Computed values

Calculations on Ti3GaO6 (R3) with r²SCAN (remark: doubtful: two programs disagree under PBEsol) yield a net magnetization of 0.30 Bohr magnetons per atom.

Calculations on CuCoAuSe3 (P4/nmm) with r2SCAN+rVV10 yield a net magnetization of 0.00 Bohr magnetons per atom.

With r2SCAN+U, we obtain for olivine FePO4 (Pnma) a net magnetization of 0.00 Bohr magnetons per atom.

Calculations on Li3Mn5Ni5Ge5 (C2) with r²SCAN yield a net magnetization of 1.04 Bohr magnetons per atom.

With DFT-LDA, we obtain for CuCo5 (Cmmm) (+2.25% biaxial strain in the (100) plane, other dimensions held) a net magnetization of 1.34 Bohr magnetons per atom.

With r2SCAN+rVV10, we obtain for Ce4PSe3 (Cmmm) a net magnetization of 0.00 Bohr magnetons per atom.

Calculations on HoTi53C27N27 (P1) with r²SCAN (remark: 4f moments left out) yield a net magnetization of 0.00 Bohr magnetons per atom.

With PBEsol+U+SOC, we obtain for RbMgCrI6 (P312) a net magnetization of 0.34 Bohr magnetons per atom.

Calculations on NiAuO2(NO3) (Cmme) with r2SCAN+rVV10 yield a net magnetization of 0.00 Bohr magnetons per atom.

With r²SCAN, we obtain for AgCrS2 (P63/mmc) a net magnetization of 0.00 Bohr magnetons per atom.

Calculations on MnGeO2 (P21) with r2SCAN+U+rVV10 yield a net magnetization of 0.00 Bohr magnetons per atom.

With r²SCAN, we obtain for Sr2FeCrAsO3 (P4/nmm) a net magnetization of 0.00 Bohr magnetons per atom.